Computed values

γ'-MoC / SCAN / formation energy: 0.13 eV atom⁻¹ [measured: MoC (phase not stated): formation enthalpy = -28.5 kJ/mol (298.15 K)]
tetragonal intermetallic Mg2Ag6In (P42/mnm) / r2SCAN / formation energy: -0.12 eV atom⁻¹
monoclinic bismuth antimonide (BiSb11) (Cm) / r2SCAN+rVV10 / formation energy: 0.00 eV atom⁻¹
Ca6Ni8Cu8Si7H (Fm-3m) / r2SCAN / formation energy: -0.40 eV atom⁻¹
monoclinic intermetallic Ca2Pd3Ga9 (C2/c) / r2SCAN / formation energy: -0.58 eV atom⁻¹
orthorhombic intermetallic Mg5Ag6Cd (Immm) / PET-MAD-S 1.6 (machine-learned potential) / formation energy: -0.20 eV atom⁻¹
Sr3Ga3Ge2SbO14 (P321) / r2SCAN / formation energy: -2.38 eV atom⁻¹
rhombohedral sodium iridium fluoride (NaIrF6) (R-3) / PBEsol (remark: doubtful: it relaxed to a cell whose proportions differ from the given one's by over 8%) / formation energy: -1.88 eV atom⁻¹
ZrNbB4 (Pmma), 2 + 2 superlattice / TM / formation energy: -0.96 eV atom⁻¹
tetragonal radium strontium bromide (RaSr3Br8) (I4/mmm) / r2SCAN+rVV10 / formation energy: -2.42 eV atom⁻¹
tetragonal intermetallic Ti9NbZn2 (P4/mmm) / r2SCAN / formation energy: -0.04 eV atom⁻¹
Ta2WMo6 (C2/m) / r2SCAN / formation energy: -0.10 eV atom⁻¹